First-principles data

| Compound | Symmetry | Functional | Result |
|---|---|---|---|
| MoO(AsF6)F3 | P2_1/c | r2SCAN+rVV10 | O 2p orbital occupancy per atom 4.3; barycentre of the filled part of the O 2p band referenced to the valence band edge E_v -1.47 eV; F 2p orbital occupancy per atom 5.5; barycentre of the filled part of the F 2p band referenced to the valence band edge E_v -2.13 eV |
| TbPdAs | Pnma | r2SCAN meta-GGA | As 4p orbital occupancy per atom 3.8; DOS-weighted average of E − E_F over occupied As 4p states -3.83 eV |
| BaSrAuGe2Si | Fmmm | r2SCAN meta-GGA | Ba 5p orbital occupancy per atom 6.0; DOS-weighted average of E − E_F over occupied Ba 5p states -13.77 eV; Au 5d orbital occupancy per atom 9.7; DOS-weighted average of E − E_F over occupied Au 5d states -5.22 eV; Ge 4s orbital occupancy per atom 1.5; DOS-weighted average of E − E_F over occupied Ge 4s states -8.97 eV |
| Ir2Zn3 | C2/m | r2SCAN meta-GGA | Ir 5d orbital occupancy per atom 8.4; DOS-weighted average of E − E_F over occupied Ir 5d states -2.86 eV; Zn 3d orbital occupancy per atom 10; DOS-weighted average of E − E_F over occupied Zn 3d states -7.48 eV |
| Tl2Co3AcF12 | R-3 | r2SCAN+U | Ac 6d orbital occupancy per atom 0.8; DOS-weighted average of E − E_F over occupied Ac 6d states -4.47 eV; Ac 5f orbital occupancy per atom 0.4; DOS-weighted average of E − E_F over occupied Ac 5f states -4.21 eV; F 2p orbital occupancy per atom 5.6; DOS-weighted average of E − E_F over occupied F 2p states -3.83 eV |
| LuPo | Fm-3m | r2SCAN+rVV10 | Lu 5d orbital occupancy per atom 2.3; DOS-weighted average of E − E_F over occupied Lu 5d states -3.50 eV; Lu 4f orbital occupancy per atom 14; DOS-weighted average of E − E_F over occupied Lu 4f states -6.82 eV; Po 6p orbital occupancy per atom 4.4; DOS-weighted average of E − E_F over occupied Po 6p states -4.87 eV |
| ordered LaAgGe0.5Si0.5 | P-6m2 | r2SCAN meta-GGA | La 5d orbital occupancy per atom 2.0; DOS-weighted average of E − E_F over occupied La 5d states -2.54 eV; La 4f orbital occupancy per atom 0.2; DOS-weighted average of E − E_F over occupied La 4f states -1.76 eV; Ag 4d orbital occupancy per atom 9.7; DOS-weighted average of E − E_F over occupied Ag 4d states -5.50 eV |
| 15R-BaMnO3 | - | r2SCAN+U | Ba 5p orbital occupancy per atom 5.9; barycentre of the filled part of the Ba 5p band referenced to the valence band edge E_v -10.48 eV; Mn 3d orbital occupancy per atom 4.8; barycentre of the filled part of the Mn 3d band referenced to the valence band edge E_v -3.63 eV; O 2p orbital occupancy per atom 5.1; barycentre of the filled part of the O 2p band referenced to the valence band edge E_v -2.18 eV |
| BaCuZnSi2 | I-4m2 | r2SCAN meta-GGA | Si 3p orbital occupancy per atom 3.6; DOS-weighted average of E − E_F over occupied Si 3p states -2.64 eV |
| Ni3MnTe8 | C2/m | r2SCAN+rVV10 | Te 5p orbital occupancy per atom 4.2; DOS-weighted average of E − E_F over occupied Te 5p states -3.48 eV |
| MgZrAgIn | Pmmm | r2SCAN meta-GGA | In 5p orbital occupancy per atom 2.8; DOS-weighted average of E − E_F over occupied In 5p states -2.33 eV |
| Sr2ZnSbP | Cmc2_1 | r2SCAN+rVV10 | P 3p orbital occupancy per atom 4.9; barycentre of the filled part of the P 3p band referenced to the valence band edge E_v -1.97 eV |